At the HSE06 level, the (100) surface of V5Pd (C2/m) (13.3 Å film) shows a work function of 3.97 eV. According to r²SCAN, the (001) surface of Ni$_3$Ge$_2$ (Pmma) (top layer NiGe, then 2 Ni) has a work function of 4.82 eV. According to BLYP, the (100) surface of Al$_2$Au$_3$ (Pnma) (11.9 Å film) has a work function of 3.88 eV. According to vdW-DF-cx, a (001) film of TiNiCu2 (about 10 Å thick ({001} on the underlying tetragonal axes), with Ag for the outermost Cu) has a work function of 4.10 eV. At the N12 level, the (001) surface of LaRuIn4 (Pmma) (22.2 Å film) shows a work function of 3.01 eV. At the r²SCAN level, the (10-11) surface of La2Ni2SbAs (P-6m2) (ending in La over Ni) shows a work function of 2.25 eV. At the r²SCAN level, the (01-12) surface of KTh2Te3 (P-3m1) shows a work function of 2.82 eV. At the LDA level, the (100) surface of SnIrCa (P4/nmm) (11.0 Å film) shows a work function of 3.22 eV.